Calculated properties

When Hg3CdS4 in I-42m is calculated with r²SCAN+rVV10, the vib. entropy (50 K) is 91.2 J/(mol K), the vib. entropy (100 K) is 164.0 J/(mol K), the vib. entropy (200 K) is 271.2 J/(mol K), the vib. entropy (298 K) is 343.2 J/(mol K), the vib. entropy (600 K) is 477.6 J/(mol K) and the vib. entropy (1000 K) is 578.4 J/(mol K). We ran r²SCAN on Zr3Mn2Ga6 in Pmmn and found that its energy above the ground-state hull is 0.0 meV atom⁻¹, its cohesive energy is 4.23 eV per atom, its density of states at the Fermi level is 0.57 per eV per atom, its Sommerfeld parameter γ from the bare DOS at E_F is 14.9 mJ/(mol K²) and its mass density is 7.13 g/cm^3. When ErCoSi in Pnma is calculated with r²SCAN, the density of states at the Fermi level is 0.65 per eV per atom, the Sommerfeld parameter γ from the bare DOS at E_F is 4.59 mJ/(mol K²), the mass density is 8.69 g/cm^3 and the total mag. moment w/o 4f contribution is 0.00 μB per formula unit. When NaEu2Te3 in C2/c is calculated with r²SCAN+rVV10, the energy above the ground-state hull is 5 meV atom⁻¹, the cohesive energy is 3.87 eV per atom, the density of states at the Fermi level is 1.02 per eV per atom, the Sommerfeld parameter γ from the bare DOS at E_F is 14.46 mJ/(mol K²), the mass density is 5.92 g/cm^3 and the SOC-corrected formation energy is -1.641 eV per atom. In experiments on GdF3 (Pnma), the heat capacity is 88.4 J/(mol K) (298.15 K). We ran r²SCAN on GdF3 in Pnma and found that its C_V at 50 K is 14.4 J/(mol K), its C_V at 100 K is 42.4 J/(mol K), its C_V at 200 K is 74.8 J/(mol K), its C_V at 298 K is 86.8 J/(mol K), its C_V at 600 K is 96.4 J/(mol K) and its C_V at 1000 K is 98.4 J/(mol K). When Pd2S in P63/mmc is calculated with PBEsol+DMFT, the Sommerfeld coefficient γ is 4.743 mJ/(mol K²). We ran r²SCAN on ScFeGa5 in P4/mmm and found that its energy above the ground-state hull is 0.0 meV atom⁻¹, its cohesive energy is 3.63 eV per atom, its density of states at the Fermi level is 0.26 per eV per atom, its Sommerfeld parameter γ from the bare DOS at E_F is 4.20 mJ/(mol K²) and its mass density is 6.58 g/cm^3. When CuCrTeO6 in P42nm is calculated with r²SCAN, the energy above the ground-state hull is 20 meV atom⁻¹, the cohesive energy is 4.31 eV per atom, the density of states at the Fermi level is 0.36 per eV per atom, the Sommerfeld parameter γ from the bare DOS at E_F is 7.56 mJ/(mol K²), the mass density is 6.07 g/cm^3 and the SOC-corrected formation energy is -1.331 eV per atom. When Sr5Pb3F in I4/mcm is calculated with r²SCAN, the energy above the ground-state hull is 0.0 meV atom⁻¹, the cohesive energy is 3.35 eV per atom, the density of states at the Fermi level is 0.45 per eV per atom, the Sommerfeld parameter γ from the bare DOS at E_F is 9.63 mJ/(mol K²), the mass density is 5.89 g/cm^3 and the SOC-corrected formation energy is -1.343 eV per atom. We ran r²SCAN on Ca3TaO6 in C2/m and found that its energy above the ground-state hull is 123 meV atom⁻¹, its cohesive energy is 6.15 eV per atom, its density of states at the Fermi level is 0.14 per eV per atom, its Sommerfeld parameter γ from the bare DOS at E_F is 3.2 mJ/(mol K²), its mass density is 4.83 g/cm^3 and its SOC-corrected formation energy is -3.029 eV per atom. In experiments on HfO2 (P21/c), the standard entropy is 14.18 cal/(mol K) (monoclinic, 298 K). When baddeleyite-type hafnia (HfO2) is calculated with r²SCAN, the vib. entropy (50 K) is 3.3 J/(mol K), the vib. entropy (100 K) is 13.2 J/(mol K), the vib. entropy (200 K) is 36.0 J/(mol K), the vib. entropy (298 K) is 56.1 J/(mol K), the vib. entropy (600 K) is 100.8 J/(mol K) and the vib. entropy (1000 K) is 137.1 J/(mol K). When Mn3Zn10 in Fmm2 is calculated with r²SCAN, the energy above the ground-state hull is 44 meV atom⁻¹, the cohesive energy is 1.93 eV per atom, the density of states at the Fermi level is 0.30 per eV per atom, the Sommerfeld parameter γ from the bare DOS at E_F is 9.2 mJ/(mol K²) and the mass density is 7.34 g/cm^3. When Y4UAs5 in I4/m is calculated with r²SCAN, the energy above the ground-state hull is 6 meV atom⁻¹, the cohesive energy is 5.32 eV per atom, the density of states at the Fermi level is 0.28 per eV per atom, the Sommerfeld parameter γ from the bare DOS at E_F is 6.6 mJ/(mol K²), the mass density is 6.47 g/cm^3 and the SOC-corrected formation energy is -1.686 eV per atom. We ran r²SCAN on Mg3Rh2Cu3 in Pmmm and found that its energy above the ground-state hull is 59 meV atom⁻¹, its cohesive energy is 3.70 eV per atom, its density of states at the Fermi level is 0.26 per eV per atom, its Sommerfeld parameter γ from the bare DOS at E_F is 4.96 mJ/(mol K²) and its mass density is 6.96 g/cm^3. We ran PET-OMAD-S (machine-learned potential) on Ta3Ru in Fm-3m and found that its min. optical phonon freq. at Γ (imag. as negative) is 146.8 cm⁻¹, its average linear CTE at room temperature is 6.672 ppm/°C, its Gruneisen gamma at room temperature is 1.832, its heat capacity C_p at room temperature is 96.52 J/(mol K) and its S(298.15 K) is 139.68 J/(mol K). When K3La2YTe6 in C2/m is calculated with PET-OMAD-S (machine-learned potential), the average linear CTE at room temperature is 19.47 ppm/°C, the Gruneisen gamma at room temperature is 1.332, the heat capacity C_p at room temperature is 300.8 J/(mol K) and the S(298.15 K) is 574.7 J/(mol K).